[MACE-MPA-0 (machine-learned potential)] ZrTiNbN3 (P3m1): conventional cell volume (6 atoms) = 65.48 Å³
[DFT (PBEsol)] ZrRhIn (Amm2): cell volume = 109.4 Å³, number of formula units Z = 2, volume per atom = 18.23 Å³
[PET-OMAD-S (machine-learned potential)] Ga2Al2AsSb3 (Pm): unit cell volume = 217.1 Å³, number of formula units Z = 1, volume per atom = 27.14 Å³
[AM05] Ni2Mo3O8 (P6_3mc): unit-cell volume = 275.3 Å³, number of formula units Z = 2
[GAM] BaTiN2 (P4/nmm): cell volume V (8 atoms) = 132.5 Å³
[r²SCAN+rVV10] ZrTaO4 (P2_1/c): unit cell volume (Z = 2) = 147.1 Å³
[PET-OMat-S (machine-learned potential)] GeSi4C4Sn (I-4): unit cell volume (20 atoms) = 267.2 Å³
[r2SCAN meta-GGA] CaLa3Ni8 (R3m): cell volume (hexagonal axes) = 573.1 Å³, number of atoms in the cell = 36, volume per atom = 15.92 Å³
[DFT-LDA] Ta5Sb (P2/m): volume of the conventional unit cell (6 atoms) = 105.7 Å³, volume per atom = 17.61 Å³
[DFT (PBEsol)] Y4GaAu3 (Cm): unit-cell volume (Z = 2) = 368.0 Å³
[DFT (PBEsol)] Fr2Rb2Se (R-3m): conventional cell volume (hexagonal axes, 15 atoms) = 992.6 Å³, volume per atom = 66.17 Å³
[r2SCAN meta-GGA] RbAuTe (Pmma): unit cell volume (6 atoms) = 222.5 Å³
[Stillinger-Weber (force field)] Cd4ZnSe5 (I-4m2): volume of the conventional unit cell = 532.4 Å³, number of formula units Z = 2, volume per atom = 26.62 Å³
[DFT (PBE)] LiCuAl2 (P-3m1): cell volume (4 atoms) = 77.52 Å³
[HSE06 hybrid DFT] C15 ZrFe2 (Fd-3m): unit cell volume (Z = 8) = 378.0 Å³, volume per atom = 15.75 Å³
[SevenNet-l3i5+D3(BJ) (machine-learned potential)] CuAu-ordered Ga2PAs (P-4m2): unit cell volume = 85.29 Å³, number of formula units Z = 1
[DFT (PBEsol)] 1T-LiTiSe2: cell volume = 71.02 Å³, number of formula units Z = 1
[SevenNet-l3i5 (machine-learned potential)] Li2Ga2Se3S (Cm): volume of the unit cell = 370.9 Å³, number of formula units Z = 2
[r²SCAN+rVV10] BaICl (P4/nmm): conventional cell volume (6 atoms) = 210.4 Å³, volume per atom = 35.07 Å³
[DFT (PBE)] CoNi2Cu4 (Imm2): cell volume = 160.8 Å³, number of formula units Z = 2
[DFT (PBEsol)] NbNi7 (Fm-3m): cell volume V (Z = 4) = 357.3 Å³, volume per atom = 11.16 Å³
[MACE-MPA-0 (machine-learned potential)] CuV2Te4 (C2/m): cell volume V = 324.2 Å³, number of formula units Z = 2, volume per atom = 23.16 Å³
[DFT (PBEsol)] PdPb4 (Ccce): unit cell volume = 537.4 Å³, number of atoms in the cell = 20
[revTPSS] Heusler Ru2TiSi: unit cell volume (Z = 4) = 210.1 Å³